{"formula": "CdGaNO", "sg": "Pca2₁", "xc": "HSE06 + spin-orbit coupling", "electrical conductivity per relaxation time σ/τ of the undoped material at 900 K [×10¹⁸ per Ω m s]": 0.00026}
{"formula": "Br₂NbSe₂", "sg": "C2/m", "xc": "r2SCAN+rVV10", "E_f [eV/atom]": -0.9}